Computed values

r2SCAN+rVV10 run on SnAu2BaSeS3 [P1], evaluated at temperature T = 300 K finished: frequency below which heat is carried (50%) = 26 cm-1, frequency below which heat is carried (90%) = 68 cm-1
r2SCAN run on Sn3WP6O24 [R3], evaluated at temperature T = 300 K finished: frequency below which heat is carried (50%) = 52 cm-1
r2SCAN run on MnInAlS4 [I-4], at 600 K finished: frequency below which heat is carried (50%) = 37 cm-1, frequency below which heat is carried (90%) = 83 cm-1
r2SCAN+U run on Sr3Mn2O6 [R-3c], at 600 K finished: frequency below which heat is carried (50%) = 69 cm-1, frequency below which heat is carried (90%) = 231 cm-1
r2SCAN run on GaMnLa3S7 [P63], evaluated at temperature T = 300 K finished: frequency below which heat is carried (50%) = 35 cm-1, frequency below which heat is carried (90%) = 81 cm-1
r2SCAN run on Ti5Sr4Si4O22 [C2/m], evaluated at temperature T = 300 K finished: frequency below which heat is carried (50%) = 69 cm-1, frequency below which heat is carried (90%) = 294 cm-1
r2SCAN+U run on MnAs2O4 [P42/mbc], evaluated at temperature T = 600 K finished: frequency below which heat is carried (50%) = 50 cm-1, frequency below which heat is carried (90%) = 338 cm-1
r2SCAN+U run on ordered Rb0.5Na3.5CoO3 [C2/m], evaluated at temperature T = 300 K finished: frequency below which heat is carried (50%) = 83 cm-1, frequency below which heat is carried (90%) = 287 cm-1
r2SCAN run on VAlO4 [C2/m], evaluated at temperature T = 600 K finished: frequency below which heat is carried (50%) = 98 cm-1, frequency below which heat is carried (90%) = 387 cm-1
r2SCAN+rVV10 run on Cs2KAs [P63/mmc], at 300 K finished: frequency below which heat is carried (50%) = 24 cm-1, frequency below which heat is carried (90%) = 86 cm-1